Calculated properties

compound	space group	functional	maximum ρλ over the transport axes [×10⁻¹⁶ Ω m²]
ZrCr2	I41/amd	r2SCAN meta-GGA	19.8